DFT results

Within PBEsol, AgIn2F7 in R-3m (-0.75% uniaxial strain along [0001]) is found to have an average volume per atom of 13 Å³ per atom.

Within r2SCAN, Cs2La2CeO6 in C2/m is found to have an average volume per atom of 22 Å³ per atom.

BaAgIn2Sn in I4mm was studied in r2SCAN, where its average volume per atom equals 28 Å³ per atom.

Within LDA, Cd3HgZn2Te5Se in Cm is found to have an average volume per atom of 30 Å³ per atom.